With DFT (r2SCAN), we obtain for tetragonal Li8Fe7CoAs8 [No. 115] (remark: the magnetic order is undecided) a largest atomic magnetic moment of 2.86 μB, a saturation magnetic polarisation Js of 0.00 T and a Fermi-level spin polarization magnitude of 0.00 %. With DFT (r2SCAN), we obtain for monoclinic Co3Pb5Ge [No. 12] a largest atomic magnetic moment of 1.13 μB, a saturation magnetic polarisation Js of 0.12 T, a Fermi-level spin polarization magnitude of 85 % and a lowest energy among non-FM spin configurations, referenced to FM of 36 meV per magnetic atom. With DFT (r2SCAN), we obtain for tetragonal Ba3Nb2Mo2O12 [No. 141] a largest atomic magnetic moment of 0.73 μB, a saturation magnetic polarisation Js of 0.00 T and a lowest energy among non-FM spin configurations, referenced to FM of -81.1 meV per magnetic atom. Calculations on tetragonal MgNiZrO4 [No. 91] with r2SCAN+U yield a largest atomic magnetic moment of 1.69 μB, a saturation magnetic polarisation Js of 0.00 T and a lowest energy among non-FM spin configurations, referenced to FM of -2 meV per magnetic atom. With DFT (r2SCAN), we obtain for orthorhombic Mn4AlB5 [No. 47] a largest atomic magnetic moment of 2.27 μB, a saturation magnetic polarisation Js of 0.00 T, a Fermi-level spin polarization magnitude of 0.00 % and a lowest energy among non-FM spin configurations, referenced to FM of -114 meV per magnetic atom. With DFT (r2SCAN), we obtain for ferropseudobrookite (ferrous dititanate) a largest atomic magnetic moment of 3.40 μB, a saturation magnetic polarisation Js of 0.00 T and a lowest energy among non-FM spin configurations, referenced to FM of -31 meV per magnetic atom. With r2SCAN+rVV10, we obtain for monoclinic CrSn3P4 [No. 12] a largest atomic magnetic moment of 2.62 μB, a saturation magnetic polarisation Js of 0.00 T, a Fermi-level spin polarization magnitude of 0.00 % and a lowest energy among non-FM spin configurations, referenced to FM of -24 meV per magnetic atom. With DFT (r2SCAN), we obtain for HfNiRh2 [P4/mmm] a largest atomic magnetic moment of 0.64 μB, a saturation magnetic polarisation Js of 0.20 T, a Fermi-level spin polarization magnitude of 1 % and a lowest energy among non-FM spin configurations, referenced to FM of 13 meV per magnetic atom. With DFT (PBEsol), we obtain for DyCoSn [Pnma] (remark: 4f moments left out; the magnetic order is undecided) a largest atomic magnetic moment of 0.35 μB, a saturation magnetic polarisation Js of 0.00 T, a Fermi-level spin polarization magnitude of 0.00 % and a lowest energy among non-FM spin configurations, referenced to FM of -2 meV per magnetic atom. With DFT (PBEsol), we obtain for chromium germanium carbide MAX phase [No. 194] (remark: the magnetic order is undecided) a largest atomic magnetic moment of 0.47 μB, a saturation magnetic polarisation Js of 0.00 T, a Fermi-level spin polarization magnitude of 0.00 % and a lowest energy among non-FM spin configurations, referenced to FM of -3 meV per magnetic atom. With DFT (PBEsol), we obtain for Ti4Cd3 [I4/mmm] a largest atomic magnetic moment of 0.51 μB, a saturation magnetic polarisation Js of 0.00 T, a Fermi-level spin polarization magnitude of 0.00 % and a lowest energy among non-FM spin configurations, referenced to FM of -7 meV per magnetic atom. Calculations on orthorhombic SrInRuO5 [No. 70] with DFT (r2SCAN) yield a largest atomic magnetic moment of 1.57 μB, a saturation magnetic polarisation Js of 0.00 T and a lowest energy among non-FM spin configurations, referenced to FM of -18 meV per magnetic atom. With r2SCAN+U, we obtain for orthorhombic CoMnO2 [No. 33] a largest atomic magnetic moment of 4.01 μB, a saturation magnetic polarisation Js of 0.46 T and a lowest energy among non-FM spin configurations, referenced to FM of -111 meV per magnetic atom. Calculations on LiVN [F-43m] with DFT (r2SCAN) (remark: the magnetic order is undecided) yield a largest atomic magnetic moment of 1.50 μB, a saturation magnetic polarisation Js of 0.79 T, a Fermi-level spin polarization magnitude of 18 % and a lowest energy among non-FM spin configurations, referenced to FM of 1 meV per magnetic atom. Calculations on rhombohedral NbVC2 [No. 166] with DFT (r2SCAN) (remark: the magnetic order is undecided) yield a largest atomic magnetic moment of 0.32 μB, a saturation magnetic polarisation Js of 0.00 T, a Fermi-level spin polarization magnitude of 0.00 % and a lowest energy among non-FM spin configurations, referenced to FM of -1 meV per magnetic atom. Calculations on hexagonal Cr5AlC4 [No. 194] with DFT (PBEsol) yield a largest atomic magnetic moment of 1.09 μB, a saturation magnetic polarisation Js of 0.24 T and a Fermi-level spin polarization magnitude of 26 %. Calculations on tetragonal ZrTi2Bi [No. 131] with DFT (r2SCAN) yield a largest atomic magnetic moment of 0.91 μB, a saturation magnetic polarisation Js of 0.00 T, a Fermi-level spin polarization magnitude of 0.00 % and a lowest energy among non-FM spin configurations, referenced to FM of -10 meV per magnetic atom. Calculations on monoclinic CuNiFeKrS4 [No. 12] with r2SCAN+rVV10 yield a largest atomic magnetic moment of 3.24 μB, a saturation magnetic polarisation Js of 0.00 T, a Fermi-level spin polarization magnitude of 0.00 % and a lowest energy among non-FM spin configurations, referenced to FM of -267 meV per magnetic atom. Calculations on hexagonal Ba6IrGa2 [No. 189] with DFT (r2SCAN) yield a largest atomic magnetic moment of 0.24 μB, a saturation magnetic polarisation Js of 0.00 T, a Fermi-level spin polarization magnitude of 0.00 % and a lowest energy among non-FM spin configurations, referenced to FM of -4 meV per magnetic atom. With DFT (r2SCAN), we obtain for V2O(AsO4) [C2/m] a largest atomic magnetic moment of 2.01 μB, a saturation magnetic polarisation Js of 0.26 T, a Fermi-level spin polarization magnitude of 19 % and a lowest energy among non-FM spin configurations, referenced to FM of -13 meV per magnetic atom. With r2SCAN+U, we obtain for monoclinic MgPdV2O6 [No. 15] a largest atomic magnetic moment of 0.73 μB, a saturation magnetic polarisation Js of 0.00 T and a lowest energy among non-FM spin configurations, referenced to FM of -9 meV per magnetic atom. With DFT (r2SCAN), we obtain for tetragonal Cr2Ge [No. 139] a largest atomic magnetic moment of 2.50 μB, a saturation magnetic polarisation Js of 0.00 T and a lowest energy among non-FM spin configurations, referenced to FM of -208 meV per magnetic atom. Calculations on trigonal NaCo2F6 [No. 149] with r2SCAN+U yield a largest atomic magnetic moment of 3.13 μB, a saturation magnetic polarisation Js of 0.11 T and a lowest energy among non-FM spin configurations, referenced to FM of -57 meV per magnetic atom. Calculations on monoclinic Li2CuO3 [No. 12] with r2SCAN+U+rVV10 (remark: the magnetic order is undecided) yield a largest atomic magnetic moment of 0.59 μB, a saturation magnetic polarisation Js of 0.24 T, a Fermi-level spin polarization magnitude of 100 % and a lowest energy among non-FM spin configurations, referenced to FM of 4 meV per magnetic atom.